First-principles data

* Ga2Al4NP5 (P3m1): PET-OMAD-S (machine-learned potential) volume of the conventional unit cell (Z = 1) 225.5 Å³